Simulation summary

La3Ag6In5 in Immm; r2SCAN; E_hull 1 meV per atom; cohesive energy E_c 3.35 eV atom⁻¹; DOS at the Fermi level 0.65 per eV per atom; band value of the electronic specific heat coefficient 21.4 mJ/(mol K²); mass density 8.16 g/cc